First-principles data

## ZrNiCuSi2 in I-4m2
r2SCAN+rVV10 results
cell volume V (10 atoms): 137.6 Å³

## BeCdZn2S4 in R3m
r2SCAN+D3(BJ)-ATM+SOC results
cell volume V (hexagonal axes): 464.8 Å³
number of atoms in the cell: 24
volume per atom: 19.37 Å³

## SiGe in Pmm2
MACE-MPA-0 (machine-learned potential) results
volume of the conventional unit cell: 173.7 Å³
number of formula units Z: 4

## Ta3V3Ir2 in Pmm2
r²SCAN results
unit cell volume: 122.7 Å³
number of formula units Z: 1
volume per atom: 15.34 Å³

## ZrWS4 in P-6m2
LDA results
unit cell volume: 113.3 Å³
number of atoms in the cell: 6

## Sc6Se3Te2O in C2/m
HSE12s results
unit-cell volume: 491.5 Å³
number of formula units Z: 2

## K2TlCl3 in Immm
r2SCAN+D3(BJ)-ATM results
unit cell volume (12 atoms): 375.4 Å³
volume per atom: 31.28 Å³

## CdCl2 in R-3m
r2SCAN+D3(BJ)-ATM results
unit cell volume (hexagonal axes): 225.3 Å³
number of formula units Z: 3